GGA-PBEsol gives Ga₃AlNAs₃ (Amm2, no. 38) a cell volume of 313.4 Å³, a number of atoms in the cell of 16 and a volume per atom of 19.59 Å³.
r2SCAN meta-GGA gives Ta₂ZrCN₂ (P3m1, no. 156) a unit cell volume of 67.77 Å³ and a number of atoms in the cell of 6.